Calculated properties

[rev-vdW-DF2] trigonal NbTi2S2Se4 in P3m1: conventional cell volume (Z = 1) = 192.5 Å³
[LDA] cubic Cs2PdH6 in Fm-3m: cell volume V = 654.9 Å³, number of formula units Z = 4, volume per atom = 18.19 Å³
[PET-MAD-S 1.6 (machine-learned potential)] moissanite-6H (SiC): volume of the unit cell (Z = 6) = 124.2 Å³
[LDA] rhombohedral Sn3GeC10 in R3m: conventional cell volume (hexagonal axes) = 458.0 Å³, number of formula units Z = 3
[optB88-vdW] Nb2CSb MAX phase in P6_3/mmc: volume of the conventional unit cell (Z = 2) = 130.7 Å³
[PBE] rhombohedral Y3MnTe6 in R3: volume of the unit cell (hexagonal axes, 30 atoms) = 1006 Å³
[MS0] VWIrAu in Pmmm: volume of the conventional unit cell = 58.06 Å³, number of formula units Z = 1, volume per atom = 14.51 Å³
[r2SCAN+D4] orthorhombic GaOBr in Pca2_1: unit cell volume = 256.1 Å³, number of formula units Z = 4
[r2SCAN+U] LiVO2 in C2/m: volume of the conventional unit cell (Z = 2) = 71.52 Å³
[r2SCAN] rhombohedral Ti2Pt2GeSn in R3m: volume of the unit cell (hexagonal axes) = 335.8 Å³, number of atoms in the cell = 18, volume per atom = 18.66 Å³
[r2SCAN] Zr2Co12P7 in P-6: cell volume (21 atoms) = 239.8 Å³, volume per atom = 11.42 Å³
[r2SCAN] rhombohedral CdCN2 in R-3m: volume of the unit cell (hexagonal axes, Z = 3) = 159.7 Å³
[PET-OMat-S (machine-learned potential)] trigonal Au3In4Sn2 in P3m1: unit cell volume = 227.3 Å³, number of atoms in the cell = 9
[HSE06] orthorhombic CsGaBr4 in Pnma: cell volume = 989.5 Å³, number of formula units Z = 4
[r2SCAN] monoclinic YCd4O(BO3)3 in Cm: conventional cell volume = 428.4 Å³, number of atoms in the cell = 36
[rev-vdW-DF2] tetragonal Na2PtBr4 in I4/m: unit cell volume (Z = 2) = 399.7 Å³, volume per atom = 28.55 Å³
[SevenNet-0+D3(BJ) (machine-learned potential)] tetragonal SrMgSb in I4/mmm: unit cell volume (12 atoms) = 347.5 Å³
[vdW-DF-cx] hexagonal PtTe in P6_3/mmc: unit cell volume = 88.83 Å³, number of atoms in the cell = 4
[PBEsol] orthorhombic La4PtSeTeS in Imma: unit-cell volume (32 atoms) = 898.5 Å³
[PBE] orthorhombic Ba2ZnGeO5 in Pmm2: volume of the unit cell = 144.1 Å³, number of atoms in the cell = 9
[HSE06] tetragonal VWPd in P4/nmm: unit cell volume (6 atoms) = 87.46 Å³, volume per atom = 14.58 Å³
[PBE] tetragonal LuCo2GeSi in I4mm: cell volume (10 atoms) = 148.0 Å³, volume per atom = 14.80 Å³
[HISS] Mg2HfPb in P4/mmm: cell volume V = 86.38 Å³, number of formula units Z = 1
[r2SCAN] rhombohedral Li6CuSi2 in R-3m: unit-cell volume (hexagonal axes) = 433.1 Å³, number of formula units Z = 3